formula, space group, method, result
ScPS2, Cm, r2SCAN meta-GGA, cell volume (16 atoms) 384.0 Å³
Cd2GeSiN4, I-4, r2SCAN meta-GGA, conventional cell volume 198.1 Å³; number of formula units Z 2; volume per atom 12.38 Å³
Al3PAs2, I-4m2, PW91, cell volume V 270.9 Å³; number of atoms in the cell 12
aluminum orthotantalate, P-4m2, DFT (PBE), unit cell volume 60.27 Å³; number of atoms in the cell 6